First-principles data

crystal & space group & case & theory & remark & result \\
\hline
Cs$_{2}$NaBiCl$_{6}$ & Fm$\bar{3}$m & - & strained cells' stresses (r²SCAN) & - & longitudinal modulus used as AMSET input 36 GPa \\
SrMnRhO$_{6}$ & P312 & - & r²SCAN & - & vibrational free energy F$_{vib}$ at T = 50 K 68 meV/atom; vibrational free energy F$_{vib}$ at T = 100 K 66 meV/atom; vibrational free energy F$_{vib}$ at T = 200 K 57 meV/atom; vibrational free energy F$_{vib}$ at T = 298 K 41 meV/atom; vibrational free energy F$_{vib}$ at T = 600 K -44 meV/atom; vibrational free energy F$_{vib}$ at T = 1000 K -212 meV/atom \\
cubic ScH$_{3}$ & - & electrons & r²SCAN + SOC & The undoped crystal's own electrons and holes change the coefficient by 10 μV/K or more up to 10²¹ per cm³ at 300 K, up to 10²¹ at 600 K and up to 10²¹ at 900 K, and the second set's often at heavier doping and lower temperature too. Those values hang on the overlap, and on giving electrons and holes the same relaxation time. r2SCAN can close a real gap. HSE06 gives these bands no gap & maximum power factor divided by relaxation time at 300 K 1.5 ×10¹⁰ W/(m K² s); maximum power factor divided by relaxation time at 600 K 4.9 ×10¹⁰ W/(m K² s); maximum power factor divided by relaxation time at 900 K 7.2 ×10¹⁰ W/(m K² s) \\
AgAuSn$_{8}$ & C222 & (100) plane strained biaxially by -2% & r²SCAN & - & d$_{max}$ from Au to its first coordination shell 2.899 Å; ε$_{⊥}$ (normal to the (100) plane) 2.590 % \\
YCuMnGe$_{2}$ & I$\bar{4}$m2 & neutral germanium-on-manganese antisite, supercell of 25 atoms & PBEsol+DMFT & - & maximum long-time d-shell magnetic moment in the paramagnetic phase 2.943 μ_B; maximum instantaneous local moment of a d shell 3.222 μ_B \\
TlIn$_{2}$PaSe$_{4}$ & P2/m & - & r²SCAN+rVV10 & - & Se 4p contribution to N(E$_{F}$) in states per eV per Se atom 0.14 \\
Cu$_{3}$GaAl$_{2}$Se$_{6}$ & C2 & gallium-site vacancy & HSE & further charges may be stable & (-1/-2) thermodynamic transition level above the valence band edge 0.77 eV; (-1/-2) thermodynamic transition level below the conduction band edge 1.15 eV; (-2/-3) thermodynamic transition level above the valence band edge 1.11 eV; (-2/-3) thermodynamic transition level below the conduction band edge 0.80 eV \\
CdTe(001)–GdSi interface & - & - & r²SCAN & - & interface energy per unit area -0.14 J m-2 \\
monoclinic Cu$_{2}$SiSe$_{3}$(010)/cubic ScNiBi(110) & - & - & r²SCAN+rVV10 with HSE06 band edges & - & E$_{v}$(Cu$_{2}$SiSe$_{3}$) - E$_{v}$(ScNiBi) -0.80 eV; E$_{c}$(Cu$_{2}$SiSe$_{3}$) - E$_{c}$(ScNiBi) 0.41 eV \\
film of orthorhombic LiC(112) on hexagonal CdS(11$\bar{2}$0) & - & - & r²SCAN+rVV10 & - & interfacial work of separation 0.480 J m-2; shortest interatomic distance across the interface 2.28 Å; interfacial dipole shift -0.990 eV \\
Ag$_{2}$CdSnS$_{4}$ & Pm & electrons & HSE06 + SOC & - & (S²σ/τ)_max at T = 300 K subject to abs(S) ≥ 100 μV/K 1.4 ×10¹⁰ W/(m K² s); (S²σ/τ)_max at T = 600 K subject to abs(S) ≥ 100 μV/K 4.5 ×10¹⁰ W/(m K² s); (S²σ/τ)_max at T = 900 K subject to abs(S) ≥ 100 μV/K 9.9 ×10¹⁰ W/(m K² s) \\
cubic LiI(100)/tetragonal MgSiAs$_{2}$(101) & - & - & r²SCAN+rVV10 with HSE06 band edges & - & E$_{v}$(LiI) - E$_{v}$(MgSiAs$_{2}$) -1.81 eV; E$_{c}$(LiI) - E$_{c}$(MgSiAs$_{2}$) 1.40 eV \\
Li$_{7}$IrO$_{6}$ & R3 & - & r²SCAN & - & distance to the convex hull 34 meV/atom; cohesive energy per atom 4.28 eV/atom; theoretical density 4.48 g/cm^3; spin-orbit-corrected formation energy per atom -1.775 eV/atom \\
AgCd$_{2}$GaTe$_{4}$ & I$\bar{4}$2m & - & r²SCAN+rVV10 and r²SCAN & - & Fröhlich polaron constant α of conduction electrons 0.219; binding energy of the electron polaron 4.4 meV; polaron effective mass m*$_{p}$ (electron) 0.090 m_0; hole Fröhlich coupling constant 0.460; binding energy E$_{pol}$ of a hole polaron 9.2 meV; average energy of the polar longitudinal-optic modes 20 meV \\
Fe$_{5}$Pt & Cmmm & (010) slab, 2 Fe termination above 2 Fe & r²SCAN & - & electron work function 3.71 eV \\
Sr$_{2}$Pd$_{5}$Ga$_{4}$ & Fmmm & - & r²SCAN & - & shear modulus 35.1 GPa; elastic modulus (E) 92.9 GPa; Poisson ratio 0.32; theoretical density 7.55 g/cm^3; incompressibility K 84.1 GPa; universal anisotropy 0.50 \\